At the r2SCAN+rVV10 level, SnAg2SrS4 (space group I222, no. 23) shows a unit cell volume of 375.4 Å³, a number of atoms in the cell of 16 and a volume per atom of 23.46 Å³.

At the DFT (PBEsol) level, PdPt6Fe (space group Pmm2, no. 25) shows a unit cell volume of 117.7 Å³ and a number of formula units Z of 1.